monoclinic AuGaS₂ (Cc), Fe-on-Ga substitution, Δμ at the growth limit of lowest defect ΔHf
functional: r2SCAN with HSE06 band edges
formation energy with Fermi level at valence band top (charge 0): 0.42 eV
formation energy with Fermi level at valence band top (charge -1): 1.18 eV
formation energy with Fermi level at valence band top (charge -2): 3.52 eV
formation energy with Fermi level at valence band top (charge -3): 6.47 eV

double perovskite Ba₂LiO₆Re, n-type conduction
functional: r2SCAN+SOC
Seebeck coefficient at 300 K (doping 1e+18 per cm³): -609 μV/K
Seebeck coefficient at 300 K (doping 1e+19 per cm³): -411 μV/K
Seebeck coefficient at 300 K (doping 1e+20 per cm³): -220 μV/K
Seebeck coefficient at 300 K (doping 1e+21 per cm³): -74 μV/K

tetragonal MoRuV₄ (P4/mmm), 99Ru Mössbauer spectroscopy
functional: r2SCAN
isomer shift against Ru metal (Ru): 0.12 mm/s
quadrupole coupling (Ru): -0.32 mm/s
field gradient Vzz (Ru): -4.14 ×10²¹ V/m²
field gradient's asymmetry (Ru): 0.00

LiBaClF2 (Cmcm)
functional: r2SCAN
electrons per atom (filled shells, Ba 5p): 5.9
band centre from the valence band top (filled shells, Ba 5p): -9.35 eV
electrons per atom (filled shells, Cl 3p): 5.8
band centre from the valence band top (filled shells, Cl 3p): -0.60 eV
electrons per atom (filled shells, F 2p): 5.8
band centre from the valence band top (filled shells, F 2p): -2.05 eV

olivine-type calcium orthogermanate, at 600 kelvin
functional: r2SCAN
lattice thermal conductivity (a): 2.6 W/(m K)
lattice thermal conductivity (b): 4.0 W/(m K)
lattice thermal conductivity (c): 4.1 W/(m K)

Zn2GaTe4 (I-42m)
functional: r2SCAN+rVV10
plasma frequency: 3.05 eV
rms Fermi velocity: 4.45 ×10⁵ m/s
resistivity times mean free path: 25.1 ×10⁻¹⁶ Ω m²
lowest plasma frequency: 2.97 eV
highest plasma frequency: 3.21 eV
resistivity times mean free path along best axis: 24.0 ×10⁻¹⁶ Ω m²

Nb2WSe2S4 (Cm)
functional: r2SCAN+D4
density: 6.02 g/cm³
energy above competing phases: 36 meV/atom
states at Fermi level: 0.60 per eV per atom

perovskite HoO₃V, at 300 kelvin
functional: r2SCAN+U
frequency below which heat is carried in 100 nm grains (50%): 78 cm-1
frequency below which heat is carried in 100 nm grains (90%): 314 cm-1

GaAlS3 (Pnma)
functional: r2SCAN
r2SCAN gap without the coupling: 3.22 eV

Zr4PtC2 (Cmcm)
functional: r2SCAN
electrons per atom (filled shells, Zr 4d): 2.9
band centre from the Fermi level (filled shells, Zr 4d): -2.49 eV
electrons per atom (filled shells, Pt 5d): 8.8
band centre from the Fermi level (filled shells, Pt 5d): -4.06 eV
electrons per atom (filled shells, C 2p): 3.3
band centre from the Fermi level (filled shells, C 2p): -2.86 eV

monoclinic Au₃Cs₃K (C2/m)
functional: r2SCAN
electrons outside the atoms per formula unit: 0.08

NbS3 (P21/m)
functional: r2SCAN+rVV10
calculated layer band gap: 0.00 eV